{"formula": "cubic indium oxide", "xc": "HSE06", "low-frequency dielectric constant": 10}
{"formula": "SrCaNF", "sg": "R3m", "case": "O on F's site", "xc": "r2SCAN with HSE06 band edges", "remark": "further charges may be stable", "ZPL of the conduction-band-to-defect transition (initial charge state 0) [eV]": 2.19, "lattice relaxation energy for electron capture by the 0 charge state [eV]": 0.52, "mean phonon energy ħω for electron capture at q = 0 [meV]": 42, "Huang–Rhys factor (lower bound) for electron capture in the 0 charge state": 12.3, "classical electron capture barrier for charge state 0 [eV]": 1.33, "luminescence peak if a centre of charge 0 captures an electron radiatively [eV]": 1.67}
{"formula": "CdCu₂O₄", "sg": "No. 88", "xc": "HSE06 + spin-orbit coupling", "σa/τ (undoped, 900 K) [×10¹⁸ per Ω m s]": 0.00020, "ratio of c-axis electrical conductivity to relaxation time at 900 K without doping [×10¹⁸ per Ω m s]": 0.00013}
{"formula": "In3Al2As3Sb2", "sg": "R3m", "case": "+3% biaxial strain in the (10-10) plane, other dimensions held", "xc": "r2SCAN", "lowest zone-center optical phonon frequency (negative if imaginary) [cm-1]": 31.87}
{"formula": "Ag₂Bi₂LiRb₃", "sg": "No. 6", "xc": "PBEsol", "electron effective mass m* [m₀]": 0.22}
{"formula": "Ca3Zn2Ge3", "sg": "Cmcm", "xc": "r2SCAN", "Vzz(Zn) [×10²¹ V/m²]": -1.83, "(Vxx − Vyy)/Vzz at the Zn site": 0.02, "magnitude of the Zn quadrupole coupling constant [MHz]": 5.39, "highest NQR transition frequency for Zn [MHz]": 1.62}
{"formula": "strontium gallate (SrGa₂O₄)", "sg": "No. 62", "xc": "r2SCAN", "lattice contribution to the thermal conductivity at 600 K, maximized over direction (Boltzmann equation, r2SCAN functional) [W/m-K]": 3.85}
{"formula": "strontium metavanadate (SrV₂O₆)", "sg": "No. 12", "xc": "r2SCAN", "remark": "has imaginary modes", "softest phonon mode frequency (negative if unstable) [cm-1]": -17, "maximum phonon frequency [cm-1]": 1047, "highest LO phonon frequency at Γ [cm-1]": 1047}
{"formula": "Au₂Bi₂CaSr", "sg": "No. 164", "xc": "r2SCAN+rVV10", "total DOS at the Fermi energy calculated with SOC [per eV per atom]": 0.04}
{"formula": "Al₃Hf₃MnSi₂", "sg": "No. 189", "xc": "r2SCAN", "volume scaling exponent of the magnetic moment": 4.39, "bulk modulus of elasticity [GPa]": 135}
{"formula": "Sr2Pt4Al3Si", "sg": "P-4m2", "xc": "r2SCAN", "unscreened intraband plasma energy [eV]": 4.58, "unscreened plasma energy (minimum over polarisation directions) [eV]": 2.90, "lowest plasmon energy [eV]": 12.38, "−ε′/ε″ (633 nm)": 0.57, "solar absorptance αs (opaque) [%]": 33, "T_vis of a 10 nm film [%]": 32}
{"formula": "C₉H₁₀ClCuNO₃P", "sg": "No. 2", "xc": "r2SCAN+rVV10 shifted to the HSE06 gap", "n∞": 1.84, "high-frequency dielectric constant ε∞": 3.40, "refractive index at 589 nm": 1.92, "birefringence Δn at long wavelengths": 0.431, "birefringence at a wavelength of 589 nm": 0.513, "νd": 14}
{"formula": "BYF (BaY₂F₈)", "sg": "No. 12", "xc": "r2SCAN", "me* (8° from c*) [m₀]": 1.1, "electron effective mass along a direction 8° from [100] [m₀]": 1.3, "me*[010] [m₀]": 1.8}
{"formula": "amorphous Sb24Ge10Se66", "xc": "r2SCAN+rVV10", "remark": "a learned potential made the glass; this method failed its lab check; its conductivities tend to be low", "Allen-Feldman thermal conductivity at 300 K [W/m-K]": 0.148, "thermal diffusivity (300 K) [mm²/s]": 0.114}
{"formula": "YRuRhB2", "sg": "I-4m2", "xc": "r2SCAN", "unscreened intraband plasma energy [eV]": 2.62, "unscreened plasma energy (minimum over polarisation directions) [eV]": 1.87, "lowest plasmon energy [eV]": 14.34, "solar absorptance αs (opaque) [%]": 51, "T_vis of a 10 nm film [%]": 33, "width of the hyperbolic region [eV]": 0.00}
{"formula": "Ag₅Ca₆Rh", "sg": "No. 65", "xc": "r2SCAN", "density of states at the Fermi level [per eV per atom]": 0.58}